KLiICl (P3m1) | r²SCAN | Eg (r2SCAN, no SOC): 5.18 eV